{"compound": "InAl8", "space_group": "I4/mmm, #139", "method": "r²SCAN+SOC", "volume of the conventional unit cell [Å³]": 306.3, "number of formula units Z": 2}
{"compound": "LiLu4AlS8", "space_group": "F-43m, #216", "method": "GGA-PBEsol", "volume of the conventional unit cell [Å³]": 1235, "number of atoms in the cell": 56}
{"compound": "Ac6PuO12", "space_group": "R-3, #148", "method": "r²SCAN+U", "volume of the conventional unit cell (hexagonal axes) [Å³]": 1040, "number of atoms in the cell": 57}
{"compound": "A15 V3Co", "method": "GGA-PBEsol", "volume of the conventional unit cell [Å³]": 96.71, "number of formula units Z": 2}
{"compound": "CaPd3O4", "space_group": "Pm-3n, #223", "method": "r²SCAN", "volume of the conventional unit cell (Z = 2) [Å³]": 191.4, "volume per atom [Å³]": 11.96}
{"compound": "Re2Mn2C", "space_group": "P-3m1", "method": "r²SCAN", "volume of the conventional unit cell (Z = 1) [Å³]": 59.90, "volume per atom [Å³]": 11.98}
{"compound": "beta-SrHN", "method": "r²SCAN", "volume of the conventional unit cell (Z = 4) [Å³]": 166.4, "volume per atom [Å³]": 13.86}
{"compound": "Ca2Au5Al2", "space_group": "P4/mmm", "method": "r²SCAN", "volume of the conventional unit cell [Å³]": 182.5, "number of atoms in the cell": 9, "volume per atom [Å³]": 20.28}
{"compound": "Ag4CaSb2", "space_group": "R-3m", "method": "PET-OMAD-S (machine-learned potential)", "volume of the conventional unit cell (hexagonal axes, Z = 3) [Å³]": 446.3}
{"compound": "Ti2WPt", "space_group": "Fm-3m, #225", "method": "MS-B86bl", "volume of the conventional unit cell (16 atoms) [Å³]": 246.2}
{"compound": "cubic PbHfO3", "space_group": "Pm-3m", "method": "r²SCAN+rVV10", "volume of the conventional unit cell [Å³]": 69.95, "number of atoms in the cell": 5, "volume per atom [Å³]": 13.99}
{"compound": "MgHf4C3N2", "space_group": "R-3m, #166", "method": "r²SCAN", "volume of the conventional unit cell (hexagonal axes, 30 atoms) [Å³]": 360.6}
{"compound": "Cu3O2(O2)", "space_group": "P-1, #2", "method": "HSE", "volume of the conventional unit cell (7 atoms) [Å³]": 71.54, "volume per atom [Å³]": 10.22}
{"compound": "Mg3Sc2Co2", "space_group": "P2/m", "method": "r²SCAN+rVV10", "volume of the conventional unit cell [Å³]": 132.3, "number of formula units Z": 1}
{"compound": "Sr2Bi2O5", "space_group": "P2_1/m, #11", "method": "HSE", "volume of the conventional unit cell (18 atoms) [Å³]": 345.4}
{"compound": "ThNiP", "space_group": "P-6m2", "method": "r²SCAN", "volume of the conventional unit cell [Å³]": 55.17, "number of formula units Z": 1}
{"compound": "Pb2TiSnO6", "space_group": "P4/mmm, #123", "method": "GGA-PBEsol", "volume of the conventional unit cell (10 atoms) [Å³]": 128.1, "volume per atom [Å³]": 12.81}
{"compound": "K3LiCe2S6", "space_group": "C2/m, #12", "method": "r²SCAN+rVV10", "volume of the conventional unit cell [Å³]": 619.9, "number of atoms in the cell": 24}
{"compound": "Pd2InAl2", "space_group": "C2/m", "method": "GGA-PBEsol", "volume of the conventional unit cell (10 atoms) [Å³]": 172.4}
{"compound": "ZrSi2C3", "space_group": "Pmm2, #25", "method": "r²SCAN", "volume of the conventional unit cell (Z = 2) [Å³]": 146.9}
{"compound": "MgFe3Al2", "space_group": "P-3m1, #164", "method": "r²SCAN", "volume of the conventional unit cell [Å³]": 82.80, "number of formula units Z": 1}
{"compound": "Nb2Ir5Mn", "space_group": "Amm2, #38", "method": "GGA-PBEsol", "volume of the conventional unit cell [Å³]": 230.4, "number of formula units Z": 2, "volume per atom [Å³]": 14.40}
{"compound": "Rb2InGaSe4", "space_group": "I-42m", "method": "PET-OMat-S (machine-learned potential)", "volume of the conventional unit cell [Å³]": 499.2, "number of formula units Z": 2, "volume per atom [Å³]": 31.20}
{"compound": "Y5O4F7", "space_group": "C2", "method": "r²SCAN", "volume of the conventional unit cell (64 atoms) [Å³]": 829.4}